At the r2SCAN+rVV10 level, intermetallic Ba2Ag5Sn3 [Ibam] shows a total spin moment of 0.00 μB/formula unit. At the r2SCAN+rVV10 level, hafnium tin selenide (Hf3Sn2Se8) [R-3m] shows a total spin moment of 0.00 μB/formula unit.